Computed values

According to r2SCAN, MoMn4Ir (space group F-43m) has a mean atomic volume of 12.8 A^3/atom.

At the HSE06 level, RbAmTe2 (space group P6_3/mmc) shows a theoretical E_gap of 0.43 eV.

According to r2SCAN+U, Bi3V16O32 (space group P1) has a mean atomic volume of 11.4 A^3/atom.

At the r2SCAN+rVV10 level, BaSrMgSb2 (space group Cmc21) (at 300 K) shows a κph of 2.0 W/(m K), a lattice contribution to thermal conductivity in the isotopically pure limit of 2.0 W/(m K), a lattice contribution to the thermal conductivity with 100 nm grains of 1.4 W/(m K), a lattice component of thermal diffusivity of 1.7 mm²/s, a CV per unit volume of 1.13 MJ/(m³ K) and a specific-heat-weighted anharmonic phonon linewidth in percent of frequency of 1.4.

At the r2SCAN+rVV10 level, RbH2S3 (space group P1) shows a net magnetization of 0.00 μ_B/atom.

At the PET-OMAD-S (machine-learned potential) level, Mg2PbZnSe4 (space group Pm) (remark: without LO-TO splitting) shows an ω_max(Γ) of 274 cm⁻¹.

According to r2SCAN, B3N2As (space group I-4m2) has a theoretical E_gap of 1.18 eV.

According to derived from displacements and Berry phases for the dielectric response (r2SCAN+U), Li2CuTiO4 (space group C2/m) has a lowest IR-active phonon frequency of 108 cm⁻¹.

At the HSE06 level, the point defect Ta_Ga in Ga0.4O0.6 glass (remark: this method missed its lab check; a learned potential made the glass) shows a std. dev. over sites, vertical level vs. VBM, +1 → +2 of 0.26 eV and a std. dev. over sites, vertical level vs. VBM, 0 → +1 of 0.54 eV.

At the r2SCAN + SOC level, FePd13 (space group C2/m) shows a magnetocrystalline anisotropy K of 0.70 MJ/m³, an anisotropy energy E_ani of 0.92 meV per magnetic atom, a magnetic anisotropy field HK of 4.0 T, a magnetic hardness parameter κ of 2.13, a theoretical limit of the magnetic energy product (BH)_max of 38 kJ/m³ and a spin part of the magnetisation of 0.44 T.

At the HSE06 level, the point defect Y_Hf in ordered Hf0.5Zr0.5O2 (space group Pc) (an ordered alloy) shows a total magnetisation (charge state 0) of 1 μ_B and a total magnetisation (charge state -1) of 0 μ_B.

According to r2SCAN+rVV10, Ge15Se45Te40 glass (remark: a learned potential made the glass; this method failed its lab check; its conductivities tend to be low) has a κAF(300 K) of 0.128 W/(m K) and a thermal diffusivity α at 300 K of 0.106 mm²/s.

At the PBEsol level, TiWB2 (space group Amm2) shows a mean atomic volume of 10.1 A^3/atom.

At the SevenNet-l3i5 (machine-learned potential) level, Nb2W2CN3 (space group Pm) shows a frequency of the lowest Γ-point optical mode (negative values denote imaginary frequencies) of 104.0 cm⁻¹.

At the r2SCAN level, FrCl4 (space group P1) shows a r2SCAN-calculated gap in the absence of spin-orbit effects of 2.44 eV.

According to r2SCAN + SOC, FeNi2Ir (space group I-4m2) has a Fe orbital magnetic moment (spin quantization axis along c) of 0.076 μ_B and an orbital moment per Fe atom (M ∥ a) of 0.087 μ_B.